DFT results

## TaNiCo (space group P63/mmc)
MACE-MPA-0 (machine-learned potential) results
B0: 255 GPa

## SnO2(101) with a TiS3(001) overlayer, fit 3
r2SCAN+rVV10 results
ideal work of separation (W_sep): 0.416 J/m2
d_min (film–substrate): 2.82 Å
interface dipole Δ: -0.629 eV

## Na2TcCl2F4 (space group C2/m)
r²SCAN results
μ_Tc: 1.70 μB
μ_Cl: 0.04 μB
μ_F: 0.07 μB

## Al4Y3 (space group Immm)
r²SCAN results
spectral width of the hyperbolic regime: 0.00 eV
average imaginary part of the interband relative permittivity (800–2500 nm): 27

## IrMnCrGe (space group F-43m)
r²SCAN results
4s orbital population per Ge atom (occupied states): 1.4
DOS-weighted average of E − EF over occupied Ge 4s states: -10.68 eV
4p orbital population per Ge atom (occupied states): 3.1
DOS-weighted average of E − EF over occupied Ge 4p states: -5.39 eV

## MnHfB4 (space group Cmmm)
r²SCAN results
formation energy per atom: -0.67 eV atom⁻¹

## Pd2MgBa2 (space group C2/m)
r²SCAN results
barium 5d density of states at the Fermi energy per eV per barium atom: 0.61
palladium 4d density of states at the Fermi energy per eV per palladium atom: 0.099

## perovskite ZnKF3 (space group Pm-3m), under 5 GPa
PBEsol results
softest optical mode frequency at q = 0 (negative if unstable): 137.0 cm^-1

## La2HgO4 (space group C2/m)
r²SCAN results
energy above the ground-state hull: 0.0 meV per atom
cohesive energy Ec: 5.63 eV atom⁻¹
volumetric mass density: 7.27 g cm⁻³
formation energy per atom including spin-orbit coupling: -2.829 eV atom⁻¹

## EuRh2P2 (space group I4/mmm), (103) surface, ending in Rh over P
r²SCAN results
workfunction: 3.52 eV

## In2BaF8 (space group C2/m)
r²SCAN results
vibrational free energy at 50 K: 47 meV per atom
vibrational free energy at 100 K: 45 meV per atom
vibrational free energy at 200 K: 32 meV per atom
vibrational free energy at 298 K: 11 meV per atom
vibrational free energy at 600 K: -95 meV per atom
vibrational free energy at 1000 K: -294 meV per atom

## AlPt4Ti (space group Cmmm)
optB88-vdW results
DOS near EF (about ±0.2 eV): 0.438 states/eV per atom

## 1L-Bi2Se3 in contact with WSi2(110)
r2SCAN+rVV10 results
remark: the sheet didn't stay whole
work of separation without relaxation: 1.19 J/m2
interlayer spacing at the contact: 2.52 Å
work function Φ of the contact: 4.32 eV

## V3TiC2P2 (space group P3m1), neutral missing vanadium atom (Va_V) (site 2 of 3), 32 atoms per supercell
HSE06 results
DOS near EF (about ±0.4 eV): 0.293 states/eV per atom

## W3V5O20 (space group P-1)
r2SCAN+U results
∂Eg/∂p: -14.9 meV/GPa
calculated hydrostatic deformation potential of the gap (dE_g/dlnV): 1.63 eV
calculated dE_g^dir/d ln V: 1.58 eV
volume dependence of the magnetic moment, ∂ln m/∂ln V: 0.17
B: 109 GPa

## Pd2PtZn8 (space group C2/m)
r²SCAN results
calculated Eg^SOC: 0.00 eV